Crystal  Space group  System  Theory  Remark  Result
Al6N5As  R3  -  TASK  -  hole effective mass mh* harmonically averaged over directions 0.815 mₑ
orthorhombic AuS2I  C2221  -  GGA-PBEsol  doubtful  hole effective mass mh* harmonically averaged over directions 1.244 mₑ
cubic SrSiCl6  Fm-3m  on the lattice of BaSiCl6  HSEsol+SOC  doubtful  hole effective mass mh* harmonically averaged over directions 2.576 mₑ
PbSrPBr  R3m  +1% uniaxial strain along [1-100]  rev-vdW-DF2  -  hole effective mass mh* harmonically averaged over directions 0.761 mₑ; E_strain 0.416 meV atom⁻¹; axial stress under uniaxial loading (tensile positive) 0.466 GPa
tetragonal Ca2LiNS  P4/mmm  -  r2SCAN+D3(BJ)  doubtful  hole effective mass mh* harmonically averaged over directions 0.506 mₑ
trigonal PtZnF6  P-31c  -  HSE06 hybrid DFT  doubtful  hole effective mass mh* harmonically averaged over directions 5.253 mₑ
orthorhombic CaCs2BrClI2  Immm  -  DFT-LDA  doubtful  hole effective mass mh* harmonically averaged over directions 1.287 mₑ
Cd5HgS5Se  Cm  -  GLLB-SC  -  hole effective mass mh* harmonically averaged over directions 0.411 mₑ
Ga2Al2NP3  Cm  +2% biaxial strain in the (100) plane  DFT-LDA  -  hole effective mass mh* harmonically averaged over directions 0.237 mₑ
trigonal PoBiBr  P3m1  -  r2SCAN+rVV10  -  hole effective mass mh* harmonically averaged over directions 0.839 mₑ; median energy of optical transitions 3.290 eV
Al2PbBr6  R3  -  r2SCAN+D3(BJ)  -  hole effective mass mh* harmonically averaged over directions 1.285 mₑ; Voigt–Reuss–Hill shear modulus 4.95 GPa; polycrystalline Young's modulus (Hill) 12.68 GPa; second-order elastic constant C11 20.95 GPa; second-order elastic constant C12 6.12 GPa; second-order elastic constant C13 3.51 GPa
orthorhombic Cd3BeSe2Te2  Pmm2  -  GGA-PBEsol  -  hole effective mass mh* harmonically averaged over directions 0.177 mₑ; median energy of optical transitions 4.535 eV
triclinic C6H6N2O2Te  P-1  -  r2SCAN+D3(BJ)  -  hole effective mass mh* harmonically averaged over directions 2.179 mₑ
tetragonal Ag2LiSO4F  P-42m  -  BLYP  -  hole effective mass mh* harmonically averaged over directions 1.389 mₑ; maximum zone-centre phonon frequency ω_max of the modelled cell 931.9 cm^-1